Calculated properties

DFT (r2SCAN) run on α-AlCaF5 (C2/c), F 1s core level, reference: LiF, in space group 225 finished: chemical shift of the core level = 0.65 eV, initial-state shift = 0.60 eV, core-hole screening contribution to the binding energy shift = 0.04 eV